First-principles data

crystal  space group  system  method  remark  result
CoGa2  P4/mmm  -  vdW-DF3-opt2  -  DOS near E<sub>F</sub> (about ±0.4 eV) 0.538 states/eV per atom
Mg<sub>2</sub>Ni<sub>3</sub>B  R-3m  neutral B self-interstitial (B<sub>i</sub>), supercell of 24 atoms  HSE06  -  DOS near E<sub>F</sub> (about ±0.4 eV) 0.270 states/eV per atom
In<sub>3</sub>Al<sub>2</sub>GaN<sub>5</sub>As  Cm  -1% strain applied along the [010] axis  PBEsol  -  DOS near E<sub>F</sub> (about ±0.4 eV) 0.096 states/eV per atom; strain-induced change in total energy 0.789 meV/atom; stress along the uniaxial loading direction (positive for tension) -1.576 GPa
Mo<sub>3</sub>Co<sub>4</sub>Ni<sub>5</sub>  P4/mmm  -  LAK  -  DOS near E<sub>F</sub> (about ±0.4 eV) 1.256 states/eV per atom
BaO<sub>2</sub>F  R3m  neutral F self-interstitial (F<sub>i</sub>), supercell of 32 atoms  HSE06  doubtful: the cells may be in different spin or electronic states, so their differences needn't come from the stated change  DOS near E<sub>F</sub> (about ±0.4 eV) 0.316 states/eV per atom
CdHg<sub>3</sub>Sb<sub>4</sub>As<sub>4</sub>  R3m  -  r2SCAN-L  -  DOS near E<sub>F</sub> (about ±0.4 eV) 0.352 states/eV per atom
TaNb<sub>2</sub>O<sub>6</sub>  P4<sub>2</sub>/mnm  -  r²SCAN  -  DOS near E<sub>F</sub> (about ±0.4 eV) 0.285 states/eV per atom
Zr<sub>2</sub>Ni<sub>12</sub>Si<sub>7</sub>  P-3  -  r²SCAN  -  DOS near E<sub>F</sub> (about ±0.4 eV) 0.501 states/eV per atom